Calculated properties

formula	space group	case	theory	remark	result
Sc2CoZn	Fm-3m, cubic	-	r²SCAN	-	interband contribution to ε_2 at 3 eV 11; interband contribution to ε_2 at 5 eV 7.0
HfTi3Bi3	R-3, rhombohedral	-	r²SCAN	-	atomic volume 24.2 Å³/atom
La6NiRh2	P21/c, monoclinic	-	r²SCAN	-	atomic volume 30.0 Å³/atom
Sr3CaMn2Ti2O12	Cmm2	-	HSE	-	magnitude of the largest Mn magnetic moment within atomic spheres 2.58 μ_B
CrRe2Au2HgB6P12	P-62m	temperature: 300	Boltzmann equation in PET-MAD, on a structure that the potential relaxed and DFT didn't	-	average κ_L at 300 K (MLIP, BTE) 22.05 W m⁻¹ K⁻¹; lattice thermal conductivity along the most conductive direction at 300 K from the Boltzmann transport equation with a machine-learned potential 22.62 W m⁻¹ K⁻¹; lattice contribution to the thermal conductivity at 300 K, minimized over direction (Boltzmann equation, ML interatomic potential) 20.90 W m⁻¹ K⁻¹; lattice thermal conductivity anisotropy ratio κ_max/κ_min at 300 K (BTE, machine-learned potential) 1.08; Tr(κ_L)/3 of the isotope-pure crystal at 300 K from the phonon Boltzmann equation with an ML interatomic potential 23.06 W m⁻¹ K⁻¹; average phonon linewidth as a percentage of frequency at 300 K from a BTE calculation with a machine learning potential (MLP) 0.46 %
Ni3In2Bi	P-6m2, hexagonal	-	LDA	doubtful	mean density of states in a window of roughly ±0.2 eV centred on E_F 0.437 states/eV per atom
infinite-layer SrCuO2	P4/mmm, tetragonal	substitutional Te impurity at the Cu site, site fraction 1/8	r²SCAN-L	doubtful: it includes the strain energy of another functional's geometry	ΔE_sub 0.45 eV
Y4TiN5	Immm, orthorhombic	-	r²SCAN	-	atomic volume 13.5 Å³/atom
CuHg2BS4	I-4, tetragonal	Cu antisite on the Hg site, Wyckoff site 2b, x = 0, y = 0, z = 0.5, growth conditions minimizing the defect formation energy	r²SCAN with HSE06 band edges	further charges may be stable	E_f(q = -1, E_F = E_VBM) 0.77 eV; E_f(q = -2, E_F = E_VBM) 2.65 eV
Sr3AlHO4	I4/mcm	holes	r²SCAN+SOC	-	Seebeck coefficient (1e+18 cm⁻³ doping, 600 K) 781 uV/K; Seebeck coefficient (1e+19 cm⁻³ doping, 600 K) 583 uV/K; Seebeck coefficient (1e+20 cm⁻³ doping, 600 K) 385 uV/K; Seebeck coefficient (1e+21 cm⁻³ doping, 600 K) 191 uV/K
Rb2Hg2PdBr8	C2/m	-	r²SCAN+rVV10	-	wavenumber shift per unit pressure of the highest-lying mode 6.1 cm-1/GPa; Grüneisen parameter of the highest-frequency mode 0.39; minimum mode Grüneisen parameter for frequencies at or above 50 cm-1 -0.19; K_0 16 GPa
Cs6CdTl6Pb6	R-3	-	r²SCAN	-	shear modulus G 6 GPa; Young's modulus of elasticity 17 GPa
Y2NiZn	P21/m, monoclinic	-	r²SCAN	-	nearest-neighbour bond length d(Ni–Zn) 2.68 Å; nearest-neighbour bond length d(Y–Ni) 2.75 Å; nearest-neighbour bond length d(Y–Zn) 2.89 Å
V2Si	I4/mcm	-	MACE-MPA-0 (machine-learned potential)	-	atomic volume 13.1 Å³/atom
double perovskite strontium aluminum tantalate(100) slab	Fm-3m, cubic	Sr2O2 termination above AlTaO4, from the bulk band edges	r²SCAN	-	surface ionization potential 4.16 eV
Pd7Cd	Fm-3m, cubic	uniaxial strain ∥ [110]: +1.2%	MACE-MPA-0 (machine-learned potential)	-	lowest zone-center optical phonon frequency (negative if imaginary) 82.93 cm⁻¹
CsCeNiS3	Cmcm, orthorhombic	-	r²SCAN+rVV10	-	largest magnetic moment from the spin density integrated over an atomic sphere 0.87 μ_B
TiNbRu2	Fm-3m, cubic	spin-orbit: if heavy	r²SCAN with the coupling to phonons	-	r2SCAN electronic specific heat coefficient γ, including any spin-orbit correction 19.07 mJ/(mol K²)
Pt6Si5	P21/m	at 300 K	r²SCAN	-	50% thermal conductivity accumulation frequency at 100 nm grain size 46 cm⁻¹; 90% thermal conductivity accumulation frequency at 100 nm grain size 117 cm⁻¹
beta-silicon nitride	-	C–vacancy complex (C_{Si}–V_{Si})	r²SCAN	the host may rearrange around C_Si–v_Si(-2); C_Si–v_Si can rearrange into a lower defect	metastable (3−/2−) CTL above the VBM 2.66 eV
ZrTi2Ga4	I4/mmm, tetragonal	-	r²SCAN	-	electron-phonon interaction constant λ_el-ph 0.44; percentage of the electron-phonon coupling constant λ from the three lowest branches 34 %; T_c 0.57 K; T_c (anisotropic) 0.69 K; critical temperature T_c estimated with McMillan's equation 0.67 K; superconducting transition temperature from the Allen–Dynes formula 0.68 K
defect chalcopyrite HgGa2Se4	I-4	-	HSE06+SOC	-	undoped electrical conductivity over relaxation time at 900 K 7.1e-05 ×10¹⁸ per Ω m s
NiAl2O4	Cm	-	r²SCAN+U	-	bulk modulus 221 GPa
lutetium tetraboride	P4/mbm, tetragonal	-	r²SCAN	-	formation energy per atom -0.60 eV atom⁻¹